DFT results

| Formula | Space group | Functional | Result |
|---|---|---|---|
| Ba-Ag-Zn-Sn compound Ba2Ag3Zn4Sn | P-4m2, #115 | r²SCAN | imaginary part of the dielectric constant due to interband transitions at 0.5 eV 80; imaginary part of the dielectric constant due to interband transitions at 0.75 eV 59; imaginary part of the dielectric constant due to interband transitions at 1 eV 35; imaginary part of the dielectric constant due to interband transitions at 1.25 eV 32; imaginary part of the dielectric constant due to interband transitions at 1.5 eV 28; imaginary part of the dielectric constant due to interband transitions at 2 eV 19 |
| YRhSbO | P4/nmm, #129 | r²SCAN | imaginary part of the dielectric constant due to interband transitions at 3 eV 8.7; imaginary part of the dielectric constant due to interband transitions at 5 eV 7.3 |
| La2RhPt3As4 | P-4m2 | r²SCAN | imaginary part of the dielectric constant due to interband transitions at 0.5 eV 48; imaginary part of the dielectric constant due to interband transitions at 0.75 eV 46; imaginary part of the dielectric constant due to interband transitions at 1 eV 30; imaginary part of the dielectric constant due to interband transitions at 1.25 eV 18; imaginary part of the dielectric constant due to interband transitions at 1.5 eV 15; imaginary part of the dielectric constant due to interband transitions at 2 eV 17 |
| Ni-Zn-Bi compound NiZnBi | P21/m, #11 | r²SCAN | imaginary part of the dielectric constant due to interband transitions at 3 eV 18; imaginary part of the dielectric constant due to interband transitions at 5 eV 7.7 |